Within r2SCAN + SOC, electrons in C2H3KN8O2 [P-1] is found to have an absolute Seebeck coefficient S(T = 300 K) at doping level N = 1e+18 cm⁻³ of -643 μV K⁻¹, an absolute Seebeck coefficient S(T = 300 K) at doping level N = 1e+19 cm⁻³ of -445 μV K⁻¹ and an absolute Seebeck coefficient S(T = 300 K) at doping level N = 1e+20 cm⁻³ of -249 μV K⁻¹.

Holes in monoclinic silver monoxide was studied in HSE06 + SOC, where its absolute Seebeck coefficient S(T = 300 K) at doping level N = 1e+18 cm⁻³ equals 690 μV K⁻¹, its absolute Seebeck coefficient S(T = 300 K) at doping level N = 1e+19 cm⁻³ equals 492 μV K⁻¹, its absolute Seebeck coefficient S(T = 300 K) at doping level N = 1e+20 cm⁻³ equals 296 μV K⁻¹ and its absolute Seebeck coefficient S(T = 300 K) at doping level N = 1e+21 cm⁻³ equals 114 μV K⁻¹.

Electrons in BiTeSe [C2/m] was studied in HSE06 + SOC, where its absolute Seebeck coefficient S(T = 300 K) at doping level N = 1e+18 cm⁻³ equals -46 μV K⁻¹, its absolute Seebeck coefficient S(T = 300 K) at doping level N = 1e+19 cm⁻³ equals -121 μV K⁻¹ and its absolute Seebeck coefficient S(T = 300 K) at doping level N = 1e+20 cm⁻³ equals -75 μV K⁻¹.

Holes in ScInF4 [C2/c] was studied in r2SCAN + SOC, where its absolute Seebeck coefficient S(T = 300 K) at doping level N = 1e+18 cm⁻³ equals 543 μV K⁻¹, its absolute Seebeck coefficient S(T = 300 K) at doping level N = 1e+19 cm⁻³ equals 347 μV K⁻¹, its absolute Seebeck coefficient S(T = 300 K) at doping level N = 1e+20 cm⁻³ equals 169 μV K⁻¹ and its absolute Seebeck coefficient S(T = 300 K) at doping level N = 1e+21 cm⁻³ equals 48 μV K⁻¹.

Holes in Ba2Bi2S5 [C2/m] was studied in r2SCAN + SOC (remark: The undoped crystal's own electrons and holes change the coefficient by 10 μV/K or more up to 10¹⁸ per cm³ at 900 K, and the second set's often at heavier doping and lower temperature too. Those values hang on the gap, and on giving electrons and holes the same relaxation time. r2SCAN usually makes a gap too narrow. HSE06 gives these bands a gap of 1.28 eV), where its absolute Seebeck coefficient S(T = 300 K) at doping level N = 1e+18 cm⁻³ equals 522 μV K⁻¹, its absolute Seebeck coefficient S(T = 300 K) at doping level N = 1e+19 cm⁻³ equals 324 μV K⁻¹, its absolute Seebeck coefficient S(T = 300 K) at doping level N = 1e+20 cm⁻³ equals 140 μV K⁻¹ and its absolute Seebeck coefficient S(T = 300 K) at doping level N = 1e+21 cm⁻³ equals 81 μV K⁻¹.

Holes in CuGaTeSe [Cc] was studied in r2SCAN + SOC (remark: The undoped crystal's own electrons and holes change the coefficient by 10 μV/K or more up to 10¹⁹ per cm³ at 900 K, and the second set's often at heavier doping and lower temperature too. Those values hang on the gap, and on giving electrons and holes the same relaxation time. r2SCAN usually makes a gap too narrow. HSE06 gives these bands a gap of 1.26 eV), where its absolute Seebeck coefficient S(T = 300 K) at doping level N = 1e+18 cm⁻³ equals 424 μV K⁻¹, its absolute Seebeck coefficient S(T = 300 K) at doping level N = 1e+19 cm⁻³ equals 245 μV K⁻¹, its absolute Seebeck coefficient S(T = 300 K) at doping level N = 1e+20 cm⁻³ equals 116 μV K⁻¹ and its absolute Seebeck coefficient S(T = 300 K) at doping level N = 1e+21 cm⁻³ equals 48 μV K⁻¹.

Within HSE06 + SOC, electrons in ScTaCo2Sb2 [Pmn21] is found to have an absolute Seebeck coefficient S(T = 300 K) at doping level N = 1e+18 cm⁻³ of -588 μV K⁻¹, an absolute Seebeck coefficient S(T = 300 K) at doping level N = 1e+19 cm⁻³ of -393 μV K⁻¹, an absolute Seebeck coefficient S(T = 300 K) at doping level N = 1e+20 cm⁻³ of -217 μV K⁻¹ and an absolute Seebeck coefficient S(T = 300 K) at doping level N = 1e+21 cm⁻³ of -79 μV K⁻¹.

Within r2SCAN + SOC, electrons in RhSbO4 [I41md] (remark: The undoped crystal's own electrons and holes change the coefficient by 10 μV/K or more up to 10¹⁹ per cm³ at 900 K, and the second set's often at heavier doping and lower temperature too. Those values hang on the gap, and on giving electrons and holes the same relaxation time. r2SCAN usually makes a gap too narrow. HSE06 gives these bands a gap of 1.98 eV) is found to have an absolute Seebeck coefficient S(T = 300 K) at doping level N = 1e+18 cm⁻³ of -399 μV K⁻¹, an absolute Seebeck coefficient S(T = 300 K) at doping level N = 1e+19 cm⁻³ of -209 μV K⁻¹, an absolute Seebeck coefficient S(T = 300 K) at doping level N = 1e+20 cm⁻³ of -66 μV K⁻¹ and an absolute Seebeck coefficient S(T = 300 K) at doping level N = 1e+21 cm⁻³ of -45 μV K⁻¹.

Electrons in NdRh3C [Pm-3m] was studied in HSE, where its absolute Seebeck coefficient S(T = 300 K) at doping level N = 1e+18 cm⁻³ equals -5 μV K⁻¹, its absolute Seebeck coefficient S(T = 300 K) at doping level N = 1e+19 cm⁻³ equals -5 μV K⁻¹, its absolute Seebeck coefficient S(T = 300 K) at doping level N = 1e+20 cm⁻³ equals -5 μV K⁻¹ and its absolute Seebeck coefficient S(T = 300 K) at doping level N = 1e+21 cm⁻³ equals -5 μV K⁻¹.

Within r2SCAN + SOC, holes in Mo3Al8 [C2/m] (remark: The undoped crystal's own electrons and holes change the coefficient by 10 μV/K or more up to 10²⁰ per cm³ at 300 K, up to 10²¹ at 600 K and up to 10²¹ at 900 K, and the second set's often at heavier doping and lower temperature too. Those values, of which some even have their sign reversed, hang on the overlap, and on giving electrons and holes the same relaxation time. HSE06 gives these bands a gap of 0.18 eV) is found to have an absolute Seebeck coefficient S(T = 300 K) at doping level N = 1e+18 cm⁻³ of -22 μV K⁻¹, an absolute Seebeck coefficient S(T = 300 K) at doping level N = 1e+19 cm⁻³ of -16 μV K⁻¹, an absolute Seebeck coefficient S(T = 300 K) at doping level N = 1e+20 cm⁻³ of 32 μV K⁻¹ and an absolute Seebeck coefficient S(T = 300 K) at doping level N = 1e+21 cm⁻³ of 63 μV K⁻¹.

Holes in BaCaZnP2 [Cmc21] was studied in r2SCAN + SOC (remark: The undoped crystal's own electrons and holes change the coefficient by 10 μV/K or more up to 10¹⁸ per cm³ at 900 K, and the second set's often at heavier doping and lower temperature too. Those values hang on the gap, and on giving electrons and holes the same relaxation time. r2SCAN usually makes a gap too narrow. HSE06 gives these bands a gap of 1.18 eV), where its absolute Seebeck coefficient S(T = 300 K) at doping level N = 1e+18 cm⁻³ equals 502 μV K⁻¹, its absolute Seebeck coefficient S(T = 300 K) at doping level N = 1e+19 cm⁻³ equals 310 μV K⁻¹, its absolute Seebeck coefficient S(T = 300 K) at doping level N = 1e+20 cm⁻³ equals 150 μV K⁻¹ and its absolute Seebeck coefficient S(T = 300 K) at doping level N = 1e+21 cm⁻³ equals 39 μV K⁻¹.

Within HSE06 + SOC, holes in CaCuTeF [P4/nmm] is found to have an absolute Seebeck coefficient S(T = 300 K) at doping level N = 1e+18 cm⁻³ of 487 μV K⁻¹, an absolute Seebeck coefficient S(T = 300 K) at doping level N = 1e+19 cm⁻³ of 290 μV K⁻¹, an absolute Seebeck coefficient S(T = 300 K) at doping level N = 1e+20 cm⁻³ of 111 μV K⁻¹ and an absolute Seebeck coefficient S(T = 300 K) at doping level N = 1e+21 cm⁻³ of 59 μV K⁻¹.